Calculated properties

Compound  Symmetry  Case  Theory  Remark  Result  lab value
cubic Lu2O3(110)/cubic In2O3(110) stack  -  -  r²SCAN+rVV10  -  W_sep 3.24 J m⁻²; minimum distance across the interface d_min 2.15 Å; interface dipole potential -1.23 eV  -
RhThSi3  I4mm, no. 107  -  DFT-r2SCAN  -  interband contribution to ε_2 at 3 eV 19; interband contribution to ε_2 at 5 eV 12  -
fcc Au(111)/B2 YAg(110) stack, coincidence cell 2  -  -  r²SCAN+rVV10  -  W_sep 3.03 J m⁻²; minimum distance across the interface d_min 2.88 Å; ΔΦ (film relative to the substrate) 1.80 eV  -
Cr3AlMn2S8  R-3m, no. 166  -  DFT-HSE06  -  theoretical energy band gap 2.32 eV  -
Cu2GaAsSe4  I-4  -  PET-OMat-S+D3(BJ) (machine-learned potential)  -  E_f -0.17 eV atom⁻¹  -
TiP-type HfAs  -  electron carriers  HSE06+SOC  -  Seebeck coefficient S at T = 300 K and doping concentration 1e+18 cm⁻³ -21 μV/K; Seebeck coefficient S at T = 300 K and doping concentration 1e+19 cm⁻³ -21 μV/K; Seebeck coefficient S at T = 300 K and doping concentration 1e+20 cm⁻³ -22 μV/K; Seebeck coefficient S at T = 300 K and doping concentration 1e+21 cm⁻³ -19 μV/K  -
FeKAs2O7  P-1, no. 2  -  r²SCAN+U  -  4p-projected electron count per As site in the occupied bands 1.2; occupied As 4p band center relative to the valence band maximum -4.60 eV; 2p-projected electron count per O site in the occupied bands 5.0; occupied O 2p band center relative to the valence band maximum -2.28 eV  -
Zn2Pb3S2Se3  R3m, no. 160  -  LC-ωPBE  -  V/N 26.1 Å³/atom  -
AgAu2Y3Cd2Mg  Ama2, no. 40  -  DFT-HSE06  -  electronic DOS in a window of about ±0.4 eV centered on the Fermi energy 0.561 states/eV per atom  -
Zn2OS  P3  -  r²SCAN+rVV10  -  theoretical energy band gap 1.29 eV  ZnO0.5S0.5 (alloy): band gap 2.6 eV (films by pulsed laser deposition and ALD)
CuCa2Sr  P4mm, no. 99  at the lattice parameters of SrCa2Au  DFT-r2SCAN  -  electronic DOS in a window of about ±0.2 eV centered on the Fermi energy 0.918 states/eV per atom; avg. Fermi velocity v_F 3.556 10⁵ m/s; Drude plasma energy ħω_p averaged over directions 3.579 eV; Drude plasma frequency for light polarized in the basal plane 3.436 eV; Drude plasma energy ħω_p along the c axis 3.849 eV; mean ρ_0 × λ over crystal directions 19.83 10⁻¹⁶ Ω m²  -
PdFeSb2  P-3m1, no. 164  -  r²SCAN+rVV10  -  mass per unit volume 8.55 g/cm3; decomposition energy ΔE_d (compound minus competing phases) 119 meV atom⁻¹; cohesive energy of the solid 3.89 eV atom⁻¹; density of states at the Fermi level 0.57 per eV per atom  -
C  Fd-3m  S on C's site next to a vacancy of C  DFT-HSE06  shallow levels aren't counted  maximum stable charge 0 e; lowest charge at which the defect is stable -2 e  -
FeSi0.267Co0.733  Pm-3m, no. 221  randomly substituted solid solution  DFT-r2SCAN  -  ΔE_mix 78.5 meV atom⁻¹; enthalpic interaction parameter 0.803 eV per shared site; total spin moment per atom 2.01 Bohr magnetons per atom; mass per unit volume 7.79 g/cm3; unit-cell volume increase over the Vegard value 2.5 %  -
Ga4AgCu3Sr2  P-4m2, no. 115  -  DFT-r2SCAN  -  interband contribution to ε_2 at 3 eV 4.4; interband contribution to ε_2 at 5 eV 5.7  -
Sc5SiSe4  I4/m, no. 87  (100) slab, film thickness 12.8 Å  DFT-HSE06  -  theoretical energy band gap 0.00 eV  -